DFT results

At the DFT (r2SCAN) level, BaNd2MnS5 (I4/mcm) shows an AFM transition temperature TN with 4f local moments omitted of 78 K, a mean-field ordering temperature excluding 4f moments of 108 K, a Curie–Weiss temperature excluding 4f moments of -107 K, a width of the magnon spectrum of 11 meV, a highest magnon speed of 8.7 km s⁻¹ and a minimum magnon velocity v_min of 4.9 km s⁻¹.